First-principles data

[r²SCAN+rVV10] PdTa₂ [I4/mcm, #140]: conventional cell volume = 206.8 Å³, number of formula units Z = 4